Crystal	Symmetry	System	lab value	Functional	Remark	Result
NaFeO$_6$I	P312, no. 149	-	-	HISS	-	hole conductivity effective mass (directional harmonic mean) 2.097 m_e; largest on-site spin moment 1.918 Bohr magnetons
CaMn$_2$As$_2$	P$\bar{3}$m1, no. 164	-	-	r2SCAN meta-GGA	-	electron effective mass m* 1.00 m_e
Zr2CoCu	Fm-3m	-	-	r2SCAN meta-GGA	-	NN Zr–Co separation 2.80 angstrom; NN Zr–Cu separation 2.80 angstrom
Eu$_2$Mg(BO$_3$)$_2$	C2/m, no. 12	-	-	r2SCAN+U	-	mean Eu spin magnetic moment including the spin polarization it induces 7 Bohr magnetons
FeS	P4/nmm	-	FeS (troilite, P-62c): bulk modulus 82 GPa (single crystal, diamond-anvil XRD)	DFT (PBEsol)	-	bulk modulus 41 GPa
Sr2B2O5	P21/c	(211) surface, ending in 2 O over 2 O and Sr2B2O2, from the bulk band edges	-	r2SCAN meta-GGA	-	surface EA 0.77 eV
carbon ditelluride (CTe$_2$)	Pbcn, no. 60	(001) plane strained biaxially by +1.6%, remaining dimensions unchanged	-	HSEsol	-	calculated minimum direct energy gap 1.676 eV; hole conductivity effective mass (directional harmonic mean) 0.520 m_e
Ti$_6$NbIr$_5$	Cmmm, no. 65	-	-	r2SCAN meta-GGA	-	principal EFG component V$_{zz}$ at the Nb site 4.02 ×10²¹ V/m²; Nb quadrupolar asymmetry parameter η$_Q$ 0.27; size of the Nb NMR quadrupolar coupling C$_Q$ 31.1 MHz; Nb NQR frequency ν$_{NQR}$ (highest line) 5.15 MHz
RbDy$_2$CuSe$_4$	Cmcm, no. 63	-	-	r2SCAN+rVV10	4f levels left out	∂E$_g$/∂p -40.3 meV/GPa; calculated band gap volume deformation potential 2.13 eV; calculated volume deformation potential of the minimum direct band gap 1.41 eV; bulk modulus under hydrostatic loading 52.9 GPa
In$_2$Al$_3$GaAs$_4$P$_2$	Cm, no. 8	pressure: 4 GPa	-	HSE06 hybrid DFT	-	volume 22.7 A^3/atom
ZrCoSn	P$\bar{6}$2m, no. 189	-	-	r2SCAN meta-GGA	-	number of 4d electrons per zirconium atom in filled states 3.2; zirconium 4d band centre (filled states only, Fermi level at zero) -2.34 eV; number of 3d electrons per cobalt atom in filled states 7.9; cobalt 3d band centre (filled states only, Fermi level at zero) -1.99 eV; number of 5s electrons per tin atom in filled states 1.3; tin 5s band centre (filled states only, Fermi level at zero) -8.35 eV
Mn2Co4SiGe	P4/mmm	-2% biaxial strain in the (001) plane	-	PBEsol+SOC	-	magnetic moment per atom 1.25 μ_B/atom